{"compound": "Cu2SnTe3", "space_group": "Imm2", "system": "+1.6% biaxial strain in the (001) plane", "method": "DFT-PBEsol", "mean atomic volume [A^3/atom]": 28}